Simulation summary

SnZnS₂ (P-3m1, No. 164) by AM05 → volume of the conventional unit cell (4 atoms) 79.07 Å³
La3AlO (Pm-3m) by PET-MAD-S 1.6 (machine-learned potential) → volume of the conventional unit cell 125.7 Å³, number of atoms in the cell 5
B2 FeCo by DFT-r2SCAN → volume of the conventional unit cell (2 atoms) 22.80 Å³, volume per atom 11.40 Å³
ZrTiSn₂S₈ (C2/m, No. 12) by DFT-PBEsol → volume of the conventional unit cell 529.9 Å³, number of atoms in the cell 24, volume per atom 22.08 Å³
AgUF₆ (P4₂/m, No. 84) by DFT-PBEsol → volume of the conventional unit cell (Z = 2) 237.0 Å³, volume per atom 14.81 Å³
HfReSi (P-62m, No. 189) by DFT-r2SCAN → volume of the conventional unit cell 140.9 Å³, number of atoms in the cell 9
Ta₂HfNbCo₆Ga₂ (P3m1, No. 156) by MACE-MPA-0 (machine-learned potential) → volume of the conventional unit cell (12 atoms) 161.5 Å³, volume per atom 13.46 Å³
FrAcSiS₄ (P2₁2₁2₁, No. 19) by HSEsol → volume of the conventional unit cell 820.7 Å³, number of formula units Z 4
T′-Nd2CuO4 (I4/mmm) by DFT-PBE → volume of the conventional unit cell (Z = 2) 186.9 Å³
Rh₄GeSb₃ (Pm, No. 6) by DFT-r2SCAN → volume of the conventional unit cell 142.3 Å³, number of formula units Z 1
L12 Ag₃In by DFT-r2SCAN → volume of the conventional unit cell 73.56 Å³, number of formula units Z 1, volume per atom 18.39 Å³
GeSSe (P3m1, No. 156) by DFT (LDA) → volume of the conventional unit cell (3 atoms) 60.16 Å³